DFT results

Crystal; Symmetry; Method; Remark; Result
KAgPo; P4/nmm; DFT-HSE06; -; cell volume (6 atoms) 199.4 Å³
Y2InAl2; P4/mbm; DFT-r2SCAN; -; unit cell volume (Z = 2) 237.4 Å³
Ge2Si4Ta2W; #21; BEEF-vdW; -; "unit-cell volume 267.6 Å³; number of atoms in the cell 18; volume per atom 14.87 Å³"
BC2N; #17; MACE-MPA-0 (machine-learned potential); -; "conventional cell volume 47.81 Å³; number of formula units Z 2"
LiO2Yb; #166; DFT-PBEsol; -; volume of the unit cell (hexagonal axes, Z = 3) 136.1 Å³
AuCK; #63; DFT-r2SCAN; -; cell volume (48 atoms) 1164 Å³
AsGa2InN2; #156; DFT-r2SCAN; -; "cell volume (Z = 1) 97.50 Å³; volume per atom 16.25 Å³"
O4SiZr; #115; MACE-MPA-0 (machine-learned potential); -; unit cell volume (Z = 1) 63.75 Å³
C8CoFeMg6; #2; DFT-HSE06; doubtful; "unit cell volume 187.7 Å³; number of atoms in the cell 16"
Hg3Se4Te2Zn3; #8; DFT-r2SCAN; -; volume of the unit cell (24 atoms) 672.4 Å³
Ir3Co5; Pmm2; MACE-MPA-0 (machine-learned potential); -; cell volume (8 atoms) 98.92 Å³
HfO8Si2Sn; #82; DFT-PBEsol; -; "cell volume V 232.7 Å³; number of atoms in the cell 24; volume per atom 9.694 Å³"
Cd2HfO6Sn; #14; SevenNet-0 (machine-learned potential); -; "cell volume V (Z = 2) 254.1 Å³; volume per atom 12.70 Å³"
Cd6Yb; #197; DFT (LDA); -; "unit cell volume 3489 Å³; number of formula units Z 24"
Hf5S3Zr; #146; MACE-MPA-0 (machine-learned potential); -; volume of the unit cell (hexagonal axes, Z = 3) 520.0 Å³
InN4Ti3; #221; DFT-r2SCAN; -; "unit cell volume (Z = 1) 82.84 Å³; volume per atom 10.36 Å³"